{"formula": "Fe8GaN4", "sg": "I4/m", "xc": "DFT-r2SCAN", "remark": "another spin order may be lower", "total magnetic moment per formula unit [μB]": 10.78}